DFT results

InBS3 [P6_1] by r2SCAN+rVV10 => cell volume (Z = 6) 623.1 Å³
ordered Sr0.5Ca0.5Br2 [P4/nmm] by r2SCAN+D3(BJ) => unit cell volume 400.9 Å³, number of atoms in the cell 12
potassium metaphosphate [Pnma] by HSE => volume of the conventional unit cell (20 atoms) 334.4 Å³
Pu5AgHg2 [I4/mcm] by r²SCAN => conventional cell volume (Z = 4) 863.4 Å³, volume per atom 26.98 Å³
alpha-calcium by r²SCAN => volume of the conventional unit cell (4 atoms) 172.7 Å³
C6H10AuCl [P4_1] by r2SCAN+rVV10 => cell volume V 751.0 Å³, number of formula units Z 4
YFe2Al10 [Cmcm] by GGA-PBE => unit cell volume 812.2 Å³, number of atoms in the cell 52
CsCuSe [P63/mmc] by LDA => unit cell volume 157.7 Å³, number of formula units Z 2